DFT results

formula & symmetry & functional & result \\
\hline
AlAmTeO6 & P-31c & r²SCAN & EFG Vzz (O) 10.1 ×10²¹ V/m²; quadrupole asymmetry parameter for oxygen 0.45; size of the O NMR quadrupolar coupling CQ 6.24 MHz; highest NQR transition frequency for O 1.80 MHz \\
Y2NiIr2 & C2/c & r²SCAN & EFG Vzz (Y) 7.69 ×10²¹ V/m²; quadrupole asymmetry parameter for yttrium 0.63; EFG Vzz (Ni) -1.34 ×10²¹ V/m²; quadrupole asymmetry parameter for nickel 0.99; size of the Ni NMR quadrupolar coupling CQ 5.24 MHz; highest NQR transition frequency for Ni 3.01 MHz \\
tetragonal Mn₂HfS₄ & P4₁22 & r²SCAN & EFG Vzz (Hf) 1.39 ×10²¹ V/m²; quadrupole asymmetry parameter for hafnium 0.75; size of the Hf NMR quadrupolar coupling CQ 113 MHz; highest NQR transition frequency for Hf 22.8 MHz \\
hexagonal Hf₄AlC₂P & P6̄m2 & r²SCAN & EFG Vzz (P) -0.21 ×10²¹ V/m²; quadrupole asymmetry parameter for phosphorus 0.00 \\
tetragonal CuInBr₄ & P4̄2c & r2SCAN+rVV10 & EFG Vzz (Cu) -0.68 ×10²¹ V/m²; quadrupole asymmetry parameter for copper 0.00; size of the Cu NMR quadrupolar coupling CQ 3.59 MHz; highest NQR transition frequency for Cu 1.80 MHz; EFG Vzz (In) -0.24 ×10²¹ V/m²; quadrupole asymmetry parameter for indium 0.61 \\
trigonal YCrUO₆ & P3̄1c & r2SCAN+U & EFG Vzz (Y) -1.25 ×10²¹ V/m²; quadrupole asymmetry parameter for yttrium 0.00; EFG Vzz (Cr) -0.45 ×10²¹ V/m²; quadrupole asymmetry parameter for chromium 0.00; size of the Cr NMR quadrupolar coupling CQ 1.64 MHz; highest NQR transition frequency for Cr 0.821 MHz \\
cattierite (cobalt disulfide) & - & r²SCAN & EFG Vzz (Co) -1.85 ×10²¹ V/m²; quadrupole asymmetry parameter for cobalt 0.00; size of the Co NMR quadrupolar coupling CQ 18.8 MHz; highest NQR transition frequency for Co 4.02 MHz; EFG Vzz (S) 17.2 ×10²¹ V/m²; quadrupole asymmetry parameter for sulfur 0.00 \\
tetragonal Fr₃RbS₂ & P4̄m2 & r2SCAN+rVV10 & EFG Vzz (Rb) 0.62 ×10²¹ V/m²; quadrupole asymmetry parameter for rubidium 0.00; size of the Rb NMR quadrupolar coupling CQ 2.00 MHz; highest NQR transition frequency for Rb 1.00 MHz; EFG Vzz (S) 1.01 ×10²¹ V/m²; quadrupole asymmetry parameter for sulfur 0.98 \\
Y2SnS4 & Fd-3m & r2SCAN+rVV10 & EFG Vzz (Y) -3.05 ×10²¹ V/m²; quadrupole asymmetry parameter for yttrium 0.00; EFG Vzz (Sn) 0.00 ×10²¹ V/m²; EFG Vzz (S) 4.15 ×10²¹ V/m²; quadrupole asymmetry parameter for sulfur 0.00; size of the S NMR quadrupolar coupling CQ 6.96 MHz \\
tetragonal SrNiRhAs₂ & I4̄m2 & r²SCAN & EFG Vzz (Sr) -1.66 ×10²¹ V/m²; quadrupole asymmetry parameter for strontium 0.00; size of the Sr NMR quadrupolar coupling CQ 12.3 MHz; highest NQR transition frequency for Sr 2.05 MHz; EFG Vzz (Ni) 1.73 ×10²¹ V/m²; quadrupole asymmetry parameter for nickel 0.00 \\
orthorhombic SrZrBi₃ & Pbcm & r2SCAN+rVV10 & EFG Vzz (Sr) -1.50 ×10²¹ V/m²; quadrupole asymmetry parameter for strontium 0.15; size of the Sr NMR quadrupolar coupling CQ 11.1 MHz; highest NQR transition frequency for Sr 1.85 MHz; EFG Vzz (Zr) -7.07 ×10²¹ V/m²; quadrupole asymmetry parameter for zirconium 0.24 \\
rhombohedral Bi₂SnTe₄ & R3̄m & r2SCAN+rVV10 & EFG Vzz (Bi) 1.08 ×10²¹ V/m²; quadrupole asymmetry parameter for bismuth 0.00; size of the Bi NMR quadrupolar coupling CQ 11.0 MHz; highest NQR transition frequency for Bi 1.84 MHz; EFG Vzz (Sn) 0.58 ×10²¹ V/m²; quadrupole asymmetry parameter for tin 0.00 \\
SrAu2Zn & R-3m & r²SCAN & EFG Vzz (Sr) -4.23 ×10²¹ V/m²; quadrupole asymmetry parameter for strontium 0.00; size of the Sr NMR quadrupolar coupling CQ 31.2 MHz; highest NQR transition frequency for Sr 5.20 MHz; EFG Vzz (Zn) 6.80 ×10²¹ V/m²; quadrupole asymmetry parameter for zinc 0.00 \\
tetragonal Hf₃Pd₁₂Zn & P4/mmm & r²SCAN & EFG Vzz (Zn) 0.61 ×10²¹ V/m²; quadrupole asymmetry parameter for zinc 0.00; size of the Zn NMR quadrupolar coupling CQ 1.79 MHz; highest NQR transition frequency for Zn 0.536 MHz \\
Fe2Ti3Nb(PO4)6 & P1 & r2SCAN+U & EFG Vzz (Nb) -10.7 ×10²¹ V/m²; quadrupole asymmetry parameter for niobium 0.10; size of the Nb NMR quadrupolar coupling CQ 83.1 MHz; highest NQR transition frequency for Nb 13.8 MHz \\
orthorhombic LaRh₃Sb & Cmcm & r²SCAN & EFG Vzz (La) -9.59 ×10²¹ V/m²; quadrupole asymmetry parameter for lanthanum 0.07; size of the La NMR quadrupolar coupling CQ 47.7 MHz; highest NQR transition frequency for La 10.2 MHz; EFG Vzz (Sb) 19.0 ×10²¹ V/m²; quadrupole asymmetry parameter for antimony 0.23 \\
monoclinic BiAl₂BO₆ & C2/c & r²SCAN & EFG Vzz (Bi) -29.2 ×10²¹ V/m²; quadrupole asymmetry parameter for bismuth 0.60; size of the Bi NMR quadrupolar coupling CQ 298 MHz; highest NQR transition frequency for Bi 48.1 MHz; EFG Vzz (Al) 3.25 ×10²¹ V/m²; quadrupole asymmetry parameter for aluminum 0.29 \\
tetragonal Ni₆GeSe₂ & I4mm & r²SCAN & EFG Vzz (Ge) -1.85 ×10²¹ V/m²; quadrupole asymmetry parameter for germanium 0.02; size of the Ge NMR quadrupolar coupling CQ 8.77 MHz; highest NQR transition frequency for Ge 1.46 MHz \\
trigonal NaLiRuCl₆ & P3̄1c & r²SCAN & EFG Vzz (Na) -0.24 ×10²¹ V/m²; quadrupole asymmetry parameter for sodium 0.52; size of the Na NMR quadrupolar coupling CQ 0.615 MHz; highest NQR transition frequency for Na 0.321 MHz; EFG Vzz (Li) 0.016 ×10²¹ V/m²; quadrupole asymmetry parameter for lithium 0.09 \\
monoclinic K₃GaF₆ (potassium hexafluorogallate) & P2₁/c & r²SCAN & EFG Vzz (Ga) 0.44 ×10²¹ V/m²; quadrupole asymmetry parameter for gallium 0.48; size of the Ga NMR quadrupolar coupling CQ 1.81 MHz; highest NQR transition frequency for Ga 0.941 MHz \\
cubic La₄Pb₃ & I4̄3d & r²SCAN & EFG Vzz (La) -4.26 ×10²¹ V/m²; quadrupole asymmetry parameter for lanthanum 0.00; size of the La NMR quadrupolar coupling CQ 21.2 MHz; highest NQR transition frequency for La 4.54 MHz; EFG Vzz (Pb) 13.7 ×10²¹ V/m²; quadrupole asymmetry parameter for lead 0.00 \\
RbSn2MoF8 & P-1 & r2SCAN+U & EFG Vzz (Mo) 9.73 ×10²¹ V/m²; quadrupole asymmetry parameter for molybdenum 0.18; size of the Mo NMR quadrupolar coupling CQ 5.18 MHz; highest NQR transition frequency for Mo 1.54 MHz \\
rhombohedral ordered BaSe₀.₅S₀.₅ & R3̄m & r2SCAN+rVV10 & EFG Vzz (S) -0.29 ×10²¹ V/m²; quadrupole asymmetry parameter for sulfur 0.00; size of the S NMR quadrupolar coupling CQ 0.484 MHz; highest NQR transition frequency for S 0.242 MHz \\
tetragonal Hf₂Nb₂Zn & I4/mmm & r²SCAN & EFG Vzz (Hf) -0.98 ×10²¹ V/m²; quadrupole asymmetry parameter for hafnium 0.00; size of the Hf NMR quadrupolar coupling CQ 79.8 MHz; highest NQR transition frequency for Hf 17.1 MHz; EFG Vzz (Nb) 5.08 ×10²¹ V/m²; quadrupole asymmetry parameter for niobium 0.00 \\